Ir3Ti (space group I4/mmm) | GGA-PBEsol (remark: without LO-TO splitting) | top zone-centre optical mode: 243 cm^-1
CuK2BAs2 (space group C2/m) | r2SCAN+rVV10 (remark: without LO-TO splitting) | top zone-centre optical mode: 972 cm^-1